Calculated properties

| crystal | symmetry | theory | result |
|---|---|---|---|
| SrSO3 | Pnma, orthorhombic | r2SCAN | conventional cell volume (Z = 4) 282.8 Å³ |
| Cu2CdO4 | I41/a | r2SCAN | unit-cell volume 298.8 Å³; number of atoms in the cell 28 |
| FeRhIr3B3 | Pmmm, orthorhombic | r2SCAN | volume of the conventional unit cell 181.3 Å³; number of atoms in the cell 16 |
| Si2S3Se | P1, triclinic | PET-MAD-S 1.6+D3(BJ) (machine-learned potential) | unit cell volume 153.5 Å³; number of formula units Z 1 |
| AgCNS | R3m, rhombohedral | r2SCAN | conventional cell volume (hexagonal axes) 272.5 Å³; number of atoms in the cell 12 |
| Heusler MnIr2Ga | - | r2SCAN | volume of the unit cell (16 atoms) 221.0 Å³ |
| Zn5S2SeTe2 | C2221, orthorhombic | LDA | conventional cell volume 902.3 Å³; number of formula units Z 4 |
| BaSr | Fd-3m, cubic | HISS+SOC | volume of the conventional unit cell 1002 Å³; number of formula units Z 8 |
| ZrB3 | P-3m1, trigonal | r2SCAN | conventional cell volume 476.2 Å³; number of formula units Z 12 |
| MgV4O10 | P-1, triclinic | r2SCAN+U | unit cell volume 366.6 Å³; number of formula units Z 2; volume per atom 12.22 Å³ |
| hexagonal InN | - | PW91 | unit cell volume 65.76 Å³; number of atoms in the cell 4 |
| Y4AgC2 | Cmcm, orthorhombic | r2SCAN | unit-cell volume 593.6 Å³; number of atoms in the cell 28 |
| RuO2 | I41/amd | MACE-MPA-0 (machine-learned potential) | unit cell volume 150.1 Å³; number of formula units Z 4 |
| TaWB2 | Amm2, orthorhombic | r2SCAN | cell volume 86.08 Å³; number of formula units Z 2; volume per atom 10.76 Å³ |
| Y2Pd2BiSb | R3m, rhombohedral | PBEsol | unit-cell volume (hexagonal axes) 425.0 Å³; number of atoms in the cell 18 |
| CdHgS2 | R3m, rhombohedral | Stillinger-Weber (force field) | unit cell volume (hexagonal axes) 299.8 Å³; number of formula units Z 3 |